crystal  symmetry  theory  plasma frequency ωp [eV]  rms band velocity at the Fermi level [×10⁵ m/s]  ρλ [×10⁻¹⁶ Ω m²]  plasma frequency along the direction where it is lowest [eV]  maximum plasma frequency [eV]  product of resistivity and electron mean free path along the most favourable axis [×10⁻¹⁶ Ω m²]
Y3RuBr3  P21/m  r²SCAN+rVV10  0.69  1.37  159  0.37  0.90  103
platinum antimonide (Pt3Sb2)  P-3m1  r2SCAN meta-GGA  5.73  7.87  13.1  5.21  5.97  11.8
strontium silver antimonide (SrAg2Sb2)  I4/mmm  r²SCAN+rVV10  3.54  5.20  22.6  3.40  3.79  18.1
Sr-Mg-Au compound Sr8Mg2Au  C2/m  r2SCAN meta-GGA  2.17  2.84  32.5  2.07  2.26  29.2
silver niobium chloride (Ag6NbCl12)  R-3  r²SCAN+rVV10  1.02  1.33  70.9  0.33  1.22  49.3
Sr-Ca-Pd compound SrCa2Pd2  P4/mbm  r2SCAN meta-GGA  2.36  4.58  42.2  2.06  2.87  29.4
Sc11Si10  I4/mmm  r2SCAN meta-GGA  1.32  1.39  43.7  1.13  1.40  38.0
dysprosium cobalt silicide (DyCoSi)  Pnma  r2SCAN meta-GGA  2.18  2.10  23.7  2.06  2.26  22.6
Zr6InGa  P4/mmm  r2SCAN meta-GGA  3.37  3.74  16.8  3.27  3.41  16.4
Sr-Hf-Bi compound SrHfBi2  R-3m  r²SCAN+rVV10  2.21  5.73  59.4  1.78  2.40  51.3
Hf-Ga-Al compound Hf2Ga2Al  Fdd2  r2SCAN meta-GGA  3.59  4.24  17.5  2.91  4.13  14.1
Zr-Ni-Al compound Zr3Ni4Al2  C2/m  r2SCAN meta-GGA  3.18  2.88  15.4  2.46  3.98  10.5
Y-Sn compound YSn3  Amm2  r2SCAN meta-GGA  4.46  6.83  18.1  3.23  5.06  14.2
Ba-Mg-In compound BaMgIn11  C2/m  r2SCAN meta-GGA  5.32  8.54  15.7  5.20  5.56  14.7
barium yttrium technetium oxide (Ba3YTc2O9)  P6_3/mmc  r2SCAN meta-GGA  0.48  0.61  151  0.09  0.59  104
lanthanum nickel indium phosphide (La2Ni4InP3)  P-4m2  r2SCAN meta-GGA  3.60  4.21  16.9  2.87  3.91  14.5